Computed values

r2SCAN+U run on Ca2PuRuO6 (space group P2_1/c, monoclinic) finished: saturation magnetization = 0.18 T
r2SCAN+rVV10 run on LiHgNpCl6 (space group P312) finished: formation energy from the elements = -1.8 eV per atom